Calculated properties

With DFT-r2SCAN, we obtain for LiBaBO3 (space group No. 14) a ρ of 4.46 g/cm^3, a decomposition energy (negative if stable) of -43 meV per atom and a cohesion energy of 5.89 eV/atom.

With DFT-PBE, we obtain for BaLaIn2 (space group No. 65) a ρ of 6.08 g/cm^3, a decomposition energy (negative if stable) of 12 meV per atom, a cohesion energy of 3.16 eV/atom and a total density of states (TDOS) at EF of 0.68 per eV per atom.

With DFT-r2SCAN, we obtain for CuBe2AlSe4 (space group No. 31) a ρ of 4.55 g/cm^3, a decomposition energy (negative if stable) of 25 meV per atom and a cohesion energy of 3.97 eV/atom.

With DFT-r2SCAN, we obtain for LiIn3 (space group I4/mmm) a ρ of 6.35 g/cm^3, a decomposition energy (negative if stable) of 16 meV per atom, a cohesion energy of 2.38 eV/atom and a total density of states (TDOS) at EF of 0.33 per eV per atom.